Simulation summary

DFT (r2SCAN) predicts that MoC [#109] has a cell volume per atom of 10 Å^3/atom.
DFT (r2SCAN) gives In5Al [#8] an In-5s N(EF) per eV per In atom of 0.12, an In-5p N(EF) per eV per In atom of 0.30 and an Al-3p N(EF) per eV per Al atom of 0.31.
DFT (r2SCAN) gives SrMg2InGa [#107] a gallium 4p occupation number per atom of 3.4 and a centre of gravity of the occupied Ga 4p states with respect to the Fermi energy of -1.60 eV.
r2SCAN shifted to the HSE06 gap predicts that ordered CaZr0.25Ti0.75GeO5 [#2] has an index of refraction at 30° to the a-axis for a wavelength of 589 nm of 1.93, a 589 nm refractive index for polarization 58° off the c-axis of 1.95 and an index of refraction at 589 nm along a principal axis tilted 33° from b of 2.09.
DFT (r2SCAN) gives SnGeSe4 [P4122] a formation energy from the elements of -0.3 eV atom⁻¹.
PBE+D3 gives double perovskite Ba2NiWO6 a formation energy from the elements of -2.4 eV atom⁻¹.
hybrid DFT (HSE06) predicts that Ti3GeO8 [C222] has a calculated direct gap Eg^dir of 3.96 eV and a calculated band gap in the presence of spin-orbit coupling of 3.96 eV.
DFT (r2SCAN) predicts that SrP7 [#14] has a conduction-band effective mass along b of 0.76 m_e, a me* at 6° from a of 0.83 m_e and an effective electron mass at 6° to the ab-plane normal of 1.4 m_e.